First-principles data

compound  symmetry  functional  result
Ca4SbCl5  #71  BLYP  conventional cell volume 608.3 Å³; number of formula units Z 2; volume per atom 30.42 Å³
BaNi2P2  I4/mmm  r2SCAN  volume of the conventional unit cell 183.5 Å³; number of atoms in the cell 10